{"compound": "Ru2BaGe2", "space_group": "I4/mmm", "method": "PBEsol", "cell volume (Z = 2) [Å³]": 203.0, "volume per atom [Å³]": 20.30}
{"compound": "SrBaF2Cl2", "space_group": "Imma", "method": "PET-MAD-S 1.6 (machine-learned potential)", "cell volume (24 atoms) [Å³]": 522.1}
{"compound": "Lu2MgNi9", "space_group": "R3m", "method": "r2SCAN", "cell volume (hexagonal axes, Z = 3) [Å³]": 475.2}
{"compound": "MgNi2CoC", "space_group": "P4/mmm", "method": "rVV10", "cell volume (5 atoms) [Å³]": 55.76, "volume per atom [Å³]": 11.15}
{"compound": "Al3Co", "space_group": "P4/mmm", "method": "PET-OMat-S (machine-learned potential)", "cell volume (4 atoms) [Å³]": 56.90}
{"compound": "VAg2BaS4", "space_group": "I222", "method": "PBEsol", "cell volume (Z = 2) [Å³]": 357.7}
{"compound": "Sr3MnAsF5", "space_group": "R3m", "method": "r2SCAN+U", "cell volume (hexagonal axes) [Å³]": 551.7, "number of formula units Z": 3}
{"compound": "IrScCaO6", "space_group": "P-31c", "method": "r2SCAN", "cell volume [Å³]": 234.7, "number of formula units Z": 2, "volume per atom [Å³]": 13.04}
{"compound": "SrLa2HfO6", "space_group": "R3", "method": "r2SCAN", "cell volume (hexagonal axes, Z = 3) [Å³]": 476.7}
{"compound": "IrCa3Sr", "space_group": "C2/m", "method": "r2SCAN", "cell volume [Å³]": 709.2, "number of atoms in the cell": 20}
{"compound": "Ag2Mg3La", "space_group": "P6/mmm", "method": "r2SCAN", "cell volume (Z = 1) [Å³]": 138.9, "volume per atom [Å³]": 23.15}
{"compound": "Ag3K3AsP", "space_group": "R3m", "method": "PET-MAD-S 1.6 (machine-learned potential)", "cell volume (hexagonal axes, 24 atoms) [Å³]": 650.5}
{"compound": "Au3Ho", "space_group": "P2_1/m", "method": "PBE", "cell volume (16 atoms) [Å³]": 320.2}
{"compound": "Cd3SnS2Se2", "space_group": "Pmm2", "method": "optB86b-vdW", "cell volume [Å³]": 180.4, "number of atoms in the cell": 8}
{"compound": "MnRb3H5", "space_group": "I4/mcm", "method": "r2SCAN", "cell volume (36 atoms) [Å³]": 753.8}
{"compound": "Ir7Co", "space_group": "I4/mmm", "method": "LDA", "cell volume (Z = 2) [Å³]": 214.9}